Calculated properties

When rutile SnO2 (space group P4_2/mnm, tetragonal) (+1.5% biaxial strain in the (001) plane) is calculated with rigid-ion Morse (force field), the energy relative to the unstrained cell is 6.707 meV/atom and the mean in-plane stress, positive in tension is 5.828 GPa.
We ran MACE-MPA-0 (machine-learned potential) on cristobalite-like BPO4 (+1.5% biaxial strain in the (110) plane, other dimensions held) and found that its energy relative to the unstrained cell is 2.629 meV/atom and its mean in-plane stress, positive in tension is 2.478 GPa.